Computed values

## AsCaZn in C2/m, No. 12
r2SCAN + spin-orbit coupling results
remark: The undoped crystal's own electrons and holes change the coefficient by 10 μV/K or more up to 10¹⁸ per cm³ at 600 K and up to 10¹⁹ at 900 K, and the second set's often at heavier doping and lower temperature too. Those values hang on the gap, and on giving electrons and holes the same relaxation time. r2SCAN usually makes a gap too narrow. HSE06 gives these bands a gap of 0.77 eV
undoped Seebeck coefficient (best conducting, 300 K): 45 μV/K
undoped Seebeck coefficient (best conducting, 600 K): 65 μV/K
undoped Seebeck coefficient (best conducting, 900 K): 85 μV/K
undoped Seebeck coefficient (second, 300 K): -572 μV/K
undoped Seebeck coefficient (second, 600 K): -204 μV/K
undoped Seebeck coefficient (second, 900 K): -71 μV/K

## PtSe₂ in R3̄m, No. 166
HSE06 + spin-orbit coupling results
undoped Seebeck coefficient (a, 300 K): -630 μV/K
undoped Seebeck coefficient (a, 600 K): -318 μV/K
undoped Seebeck coefficient (a, 900 K): -212 μV/K
undoped Seebeck coefficient (c, 600 K): -96 μV/K
undoped Seebeck coefficient (c, 900 K): -113 μV/K

## CuAl3P2Se2 in P-4m2
HSE06 + spin-orbit coupling results
undoped Seebeck coefficient (a, 900 K): -482 μV/K
undoped Seebeck coefficient (c, 900 K): -740 μV/K

## B₂ReTi₂ in P4/mbm, No. 127
HSE06 + spin-orbit coupling results
undoped Seebeck coefficient (300 K): 7 μV/K
undoped Seebeck coefficient (600 K): 12 μV/K
undoped Seebeck coefficient (900 K): 16 μV/K

## SSc₂Se₂ in C2/m, No. 12
r2SCAN + spin-orbit coupling results
remark: The undoped crystal's own electrons and holes change the coefficient by 10 μV/K or more up to 10¹⁸ per cm³ at 900 K, and the second set's often at heavier doping and lower temperature too. Those values hang on the gap, and on giving electrons and holes the same relaxation time. r2SCAN usually makes a gap too narrow. HSE06 gives these bands a gap of 1.41 eV
undoped Seebeck coefficient (best conducting, 600 K): -168 μV/K
undoped Seebeck coefficient (best conducting, 900 K): -134 μV/K
undoped Seebeck coefficient (second, 600 K): -105 μV/K
undoped Seebeck coefficient (second, 900 K): -106 μV/K
undoped Seebeck coefficient (third, 600 K): -1 μV/K
undoped Seebeck coefficient (third, 900 K): -2 μV/K

## AgBiIn4S8 in R3m
HSE06 + spin-orbit coupling results
undoped Seebeck coefficient (a, 600 K): -403 μV/K
undoped Seebeck coefficient (a, 900 K): -280 μV/K
undoped Seebeck coefficient (c, 600 K): -335 μV/K
undoped Seebeck coefficient (c, 900 K): -236 μV/K

## Cd2Sn2Sb3P in C2
r2SCAN + spin-orbit coupling results
remark: The undoped crystal's own electrons and holes change the coefficient by 10 μV/K or more up to 10¹⁸ per cm³ at 300 K, up to 10¹⁹ at 600 K and up to 10²⁰ at 900 K, and the second set's often at heavier doping and lower temperature too. Those values, of which some even have their sign reversed, hang on the gap, and on giving electrons and holes the same relaxation time. r2SCAN usually makes a gap too narrow. HSE06 gives these bands a gap of 0.26 eV
undoped Seebeck coefficient (600 K): -70 μV/K
undoped Seebeck coefficient (900 K): -76 μV/K

## BiO₃Rh in Pnma, No. 62
HSE06 + spin-orbit coupling results
undoped Seebeck coefficient (900 K): -202 μV/K